L21 NbNi2Ga / HSE12s / volume of the unit cell (16 atoms): 206.9 Å³ / volume per atom: 12.93 Å³
Ba2MnTcO6 in P-3m1 / DFT (r2SCAN) / volume of the unit cell (Z = 2): 266.6 Å³ / volume per atom: 13.33 Å³
KScPb2S6 in Amm2 / DFT (r2SCAN) / volume of the unit cell: 625.1 Å³ / number of formula units Z: 2
Ti4IrAg in #123 / DFT (PBEsol) / volume of the unit cell: 95.32 Å³ / number of formula units Z: 1
TaRuCo2 in #123 / DFT (PBEsol) / volume of the unit cell: 50.12 Å³ / number of atoms in the cell: 4
La8Mg2P3S6 in #164 / r2SCAN+rVV10 / volume of the unit cell (19 atoms): 496.3 Å³
ordered Ge0.1875Si0.8125 in #8 / SevenNet-0 (machine-learned potential) / volume of the unit cell (32 atoms): 670.3 Å³ / volume per atom: 20.95 Å³
Zr2Nb2In in #139 / DFT (r2SCAN) / volume of the unit cell (Z = 6): 626.1 Å³
TiCu2Al in P4/mmm / DFT (PBEsol) / volume of the unit cell: 53.49 Å³ / number of atoms in the cell: 4
cinnabar (HgS) in P3221 / PBEsol+D3(BJ) / volume of the unit cell: 119.8 Å³ / number of atoms in the cell: 6
Ba3Zn9Al2 in #71 / DFT (r2SCAN) / volume of the unit cell (28 atoms): 641.8 Å³
sodium manganese orthosilicate in #7 / DFT (PBE) / volume of the unit cell (Z = 2): 215.4 Å³
Nb2VN3 in Amm2 / SOGGA / volume of the unit cell: 118.2 Å³ / number of atoms in the cell: 12
Ba24AuZr5O34(O2) in #1 / r2SCAN0 / volume of the unit cell (66 atoms): 1210 Å³
VCoSi in #216 / PET-OMat-S (machine-learned potential) / volume of the unit cell: 159.3 Å³ / number of atoms in the cell: 12 / volume per atom: 13.28 Å³
BaNi2Ge2 in #63 / DFT (r2SCAN) / volume of the unit cell (Z = 4): 410.6 Å³
ZrWTi3C5 in #160 / PET-MAD-S 1.6 (machine-learned potential) / volume of the unit cell (hexagonal axes, 30 atoms): 324.5 Å³
Ga2NP in #156 / DFT (PBEsol) / volume of the unit cell (Z = 1): 62.06 Å³
La2Ni3PtSi3Ge in P-4m2 / SevenNet-0 (machine-learned potential) / volume of the unit cell: 170.3 Å³ / number of atoms in the cell: 10
Sr3Pt2O7 in #36 / DFT (r2SCAN) / volume of the unit cell (Z = 4): 645.6 Å³ / volume per atom: 13.45 Å³
SiB2CS2 in R3m / r2SCAN+rVV10 / volume of the unit cell (hexagonal axes): 228.8 Å³ / number of formula units Z: 3
CrVO4-type VPO4 in Cmcm / r2SCAN+U / volume of the unit cell: 258.2 Å³ / number of formula units Z: 4 / volume per atom: 10.76 Å³
Mg3Zn3S2Se2Te2 in #5 / hybrid DFT (HSE06) / volume of the unit cell: 611.6 Å³ / number of atoms in the cell: 24
TaIr in Pnma / r2SCAN+rVV10 / volume of the unit cell: 128.4 Å³ / number of atoms in the cell: 8
MnAl2HfO6 in R3 / HISS (remark: not the ground state) / volume of the unit cell (hexagonal axes, Z = 3): 294.3 Å³
CdSnO2 in #74 / MACE-MPA-0+D3(BJ) (machine-learned potential) / volume of the unit cell (16 atoms): 274.2 Å³
Sr3Ti5O12 in #15 / r2SCAN+U / volume of the unit cell (160 atoms): 2147 Å³
GaAlN2 in R-3m / revPBE+D3 / volume of the unit cell (hexagonal axes): 107.3 Å³ / number of atoms in the cell: 12 / volume per atom: 8.946 Å³
RhSn2 in #64 / DFT (r2SCAN) / volume of the unit cell (24 atoms): 492.1 Å³
LaYSe3 in Pmmn / r2SCAN+rVV10 / volume of the unit cell (10 atoms): 268.0 Å³
NaGe3P3 in #26 / PBE+D3 / volume of the unit cell (Z = 2): 305.2 Å³
monoclinic double perovskite Sr2LuTaO6 / DFT (r2SCAN) / volume of the unit cell (Z = 2): 275.4 Å³